First-principles data

Compound, Space group, Theory, Remark, Excess enthalpy over a mechanical mixture of Immm Rb₃ClBr₂ and Immm Rb₃ClI₂ [meV per atom]
Rb₆Cl₂IBr₃, No. 5, HSE06, doubtful: it includes the strain energy of another functional's geometry, 3.318